First-principles data

TaTiO₄ (Pmn2₁)
functional: DFT (PBE)
cell volume: 137.7 Å³
number of formula units Z: 2
volume per atom: 11.48 Å³

zinc-blende BeS (F-43m)
functional: revTPSS
unit cell volume: 115.9 Å³
number of atoms in the cell: 8
volume per atom: 14.48 Å³

TaTi₂ZrN (P4/mmm)
functional: SevenNet-l3i5 (machine-learned potential)
cell volume V (5 atoms): 80.01 Å³

ZnMg₂O₃ (P-3m1)
functional: SevenNet-0 (machine-learned potential)
cell volume: 58.99 Å³
number of formula units Z: 1
volume per atom: 9.831 Å³

Sn₃Zr₅B (P6₃/mcm)
functional: r2SCAN meta-GGA
cell volume V: 369.2 Å³
number of formula units Z: 2

K₄HF₃ (Pm-3m)
functional: DFT (PBEsol)
cell volume: 153.7 Å³
number of atoms in the cell: 8

MnPS₃ (C2/m)
functional: r2SCAN meta-GGA
unit cell volume: 430.2 Å³
number of atoms in the cell: 20

MnNb₂B₂ (P4/mbm)
functional: DFT (PBEsol)
cell volume V: 110.3 Å³
number of formula units Z: 2

ordered Ge₀.₅Si₀.₅C (P3m1)
functional: PET-MAD-S 1.6 (machine-learned potential)
conventional cell volume: 133.7 Å³
number of atoms in the cell: 12

PbCGe₂Si₆ (Cm)
functional: PET-MAD-S 1.6 (machine-learned potential)
unit cell volume (20 atoms): 393.3 Å³
volume per atom: 19.67 Å³

ordered CdS₀.₅Se₀.₅ (P-4m2)
functional: RPBE+D3
unit cell volume: 108.6 Å³
number of atoms in the cell: 4

ZnZr₂N (C2/m)
functional: optPBE-vdW
cell volume (Z = 2): 131.1 Å³